Crystal & Space group & Functional & Result \\
\hline
intermetallic Fe₅Co₂Sn & I4/mmm & DFT-HSE06 & unit cell volume 212.9 Å³; number of formula units Z 2 \\
NbSiCSn & Pmm2 & vdW-DF-cx & unit-cell volume 67.98 Å³; number of atoms in the cell 4 \\